Calculated properties

We ran r2SCAN on Ta2WCB2 (Amm2) and found that its heat of formation is 0.04 eV atom⁻¹.
We ran HSE06 on Sn$_{2}$Ru$_{4}$TiZr (P4/mmm, no. 123) and found that its heat of formation is -0.85 eV atom⁻¹.
When MgAg2SiTe4 (I-42m) is calculated with PET-OMat-S+D3(BJ) (machine-learned potential), the B$_{0}$ is 44 GPa.
We ran mBJ on MgCaAsH (P4/nmm, no. 129) and found that its average electron effective mass is 0.44 mₑ.
When NbMo3Co3 (P-6m2) (-1.5% uniaxial strain along [11-20]) is calculated with PBEsol, the V/N is 13.1 Å³ per atom.
When Al$_{5}$NiPtBa (Imm2, no. 44) is calculated with SevenNet-0 (machine-learned potential), the heat of formation is -0.64 eV atom⁻¹.
When Zn2Ga2O5 (Cmcm) is calculated with HSE06, the computed minimum vertical gap between the valence and conduction bands is 2.84 eV and the computed band gap in the presence of spin-orbit coupling is 2.84 eV.
When the (101) surface plane of TcNb$_{3}$ (P4/mmm, no. 123) is calculated with r2SCAN, the surface energy per unit area is 2.86 J/m2.
We ran r2SCAN on CrSi2-type tantalum digermanide and found that its heat of formation is -0.20 eV atom⁻¹.
We ran r2SCAN+rVV10 on Ta$_{2}$C (10$\bar{1}$0) deposited on BiNbO$_{4}$ (110) and found that its minimum distance across the interface d$_{min}$ is 1.92 Å and its dipole-induced potential shift at the interface is -1.05 eV.
We ran r2SCAN on GaHo$_{3}$S$_{6}$ (Cmc2$_{1}$, no. 36) (at 600 kelvin) and found that its upper cut-off frequency enclosing 50% of the integrated spectral thermal conductivity κ(ω) is 38 cm⁻¹ and its upper cut-off frequency enclosing 90% of the integrated spectral thermal conductivity κ(ω) is 87 cm⁻¹.
We ran PBEsol on Zn$_{2}$In$_{7}$ (P$\bar{3}$1m, no. 162) (lattice fixed to that of In$_{7}$Pb$_{2}$) and found that its lowest q = 0 optical phonon frequency ν$_{opt}$ (minus sign if imaginary) is -26.30 cm⁻¹.
We ran r2SCAN on a random alloy of LaCu0.125Al0.875O3 (R-3c) and found that its E$_{mix}$ is 11.5 meV atom⁻¹, its regular solution parameter Ω is 0.526 eV per shared site, its net magnetic spin moment μ$_{spin}$ is 0.00 μB/atom, its calculated density is 6.60 g/cm³ and its relative volume of mixing ΔV$_{mix}$/V$_{Vegard}$ is 0.2 %.
When MgCu2-type Ni$_{2}$Y is calculated with r2SCAN, the real relative permittivity (n² − k²) at 633 nm is -6.9 and the imaginary dielectric function ε$_{2}$(633 nm) is 29.
When TiCr$_{2}$Te$_{4}$ (C2/m, no. 12) is calculated with r2SCAN+rVV10, the B$_{0}$ is 58 GPa.
We ran r2SCAN on Ga$_{4}$IrNiSr$_{2}$ (Amm2, no. 38) and found that its computed VBM–CBM gap is 0.00 eV.